Computed values

Q: What does DFT-PBEsol give for wurtzite-stannite copper cadmium germanium sulfide?
A: The unit cell volume (16 atoms) is 309.4 Å³.

Q: What does AM05 give for hexagonal dipotassium disulfide [P6_3/mmc, hexagonal]?
A: The unit-cell volume is 245.0 Å³, the number of atoms in the cell is 8 and the volume per atom is 30.63 Å³.

Q: What does r²SCAN+rVV10 give for cubic Ba2HgMoO6 [Fm-3m, cubic]?
A: The cell volume (Z = 4) is 594.7 Å³.

Task: estimate the DFT-r2SCAN result for Mn3Ni2Al [Cmmm].
Answer: volume of the conventional unit cell 157.3 Å³, number of formula units Z 2 and volume per atom 13.11 Å³